DFT results

r2SCAN predicts that SmIrIn2 (Cmcm) has a superconducting gap Δ neglecting 4f magnetic moments of 0.096 meV, a London penetration depth in the absence of 4f moments of 59 nm, a coherence length in the absence of 4f local moments of 740 nm, an electronic specific heat coefficient γ including electron-phonon enhancement of 8.0 mJ/(K² mol of formula units), a N_↑(E_F) + N_↓(E_F) of 0.57 per eV per atom and an ω_p of 4.1 eV.